Simulation summary

orthorhombic Mn$_{2}$AlB$_{4}$ in Immm, no. 71 | r2SCAN | magnetic moment per formula unit 0.00 μB
monoclinic MnPSe$_{3}$ in C2, no. 5 | PBE+D2 | magnetic moment per formula unit 0.00 μB
hexagonal Hf$_{5}$Si$_{3}$N in P6$_{3}$/mcm, no. 193 | PBEsol | magnetic moment per formula unit 0.00 μB
Rb2CuTaTe4 in Fddd | r2SCAN+rVV10 | magnetic moment per formula unit 0.00 μB
La6TeO12 in R-3 | r2SCAN | magnetic moment per formula unit 0.00 μB
rhombohedral NdDy in R3m, no. 160 | r2SCAN+rVV10 (remark: 4f moments left out) | magnetic moment per formula unit 0.0 μB
Ba2SrNiO4 in C2/c | r2SCAN (remark: another spin order may be lower) | magnetic moment per formula unit 2.0 μB
MnFe6In4TiO18 in P21212 | r2SCAN+U | magnetic moment per formula unit 0.00 μB
orthorhombic Na$_{5}$Mg$_{2}$Mn$_{5}$O$_{14}$ in Cmcm, no. 63 | r2SCAN+rVV10 (remark: the magnetic order is undecided) | magnetic moment per formula unit 0.00 μB
orthorhombic RuCo$_{3}$Ni in Imm2, no. 44 | PBEsol | magnetic moment per formula unit 0.00 μB
hexagonal Np(BF$_{4}$)$_{3}$ in P6$_{3}$/m, no. 176 | r2SCAN+U | magnetic moment per formula unit 4.0 μB
orthorhombic MnNi$_{2}$Ge$_{2}$ in Cmcm, no. 63 | PBE (remark: another spin order may be lower) | magnetic moment per formula unit 3.73 μB